Calculated properties

GGA-PBEsol run on orthorhombic IrCoNi₂Al₄ [Pmm2, No. 25] finished: volume of the unit cell (Z = 1) = 97.08 Å³, volume per atom = 12.13 Å³
PBE+D3(BJ) run on 1T-HfSe₂ [P-3m1, No. 164] finished: unit-cell volume (Z = 1) = 72.59 Å³
r²SCAN+rVV10 run on rhombohedral AgVCl₆ [R-3, No. 148] finished: cell volume (hexagonal axes) = 525.4 Å³, number of formula units Z = 3, volume per atom = 21.89 Å³
r²SCAN+D3(BJ) run on rhombohedral La₆MoO₁₂ [R-3, No. 148] finished: cell volume (hexagonal axes) = 904.2 Å³, number of atoms in the cell = 57
GGA-PBEsol run on cubic KInSn [F-43m, No. 216] finished: unit cell volume (12 atoms) = 389.3 Å³
GGA-PBEsol run on tetrataenite (NiFe) finished: unit cell volume (Z = 1) = 21.51 Å³
r²SCAN+rVV10 run on triclinic GeSb₂Se₆ [P-1, No. 2] finished: conventional cell volume = 488.7 Å³, number of atoms in the cell = 18
GGA-PBEsol run on Ga4TiO8 [C2/m] finished: cell volume V = 291.3 Å³, number of formula units Z = 2
PET-OMat-S (machine-learned potential) run on Mg2Zn3O5 [R3m] finished: cell volume (hexagonal axes) = 370.4 Å³, number of formula units Z = 3, volume per atom = 12.35 Å³
GGA-PBEsol run on monoclinic SrN [C2/m, No. 12] finished: unit cell volume = 331.7 Å³, number of formula units Z = 8
PET-OMat-S (machine-learned potential) run on SrCa5S6 [C2/m] finished: conventional cell volume = 579.0 Å³, number of atoms in the cell = 24
r²SCAN run on HfZrCu6 [Pmm2] finished: volume of the unit cell (8 atoms) = 112.2 Å³, volume per atom = 14.03 Å³